Simulation summary

lutetium nickel borocarbide (LuNi2B2C) [I4/mmm] by MACE-MPA-0 (machine-learned potential) → volume of the unit cell (12 atoms) 126.2 Å³, volume per atom 10.52 Å³
CsRbGa2O4 [I-4] by r²SCAN → volume of the unit cell 273.0 Å³, number of formula units Z 2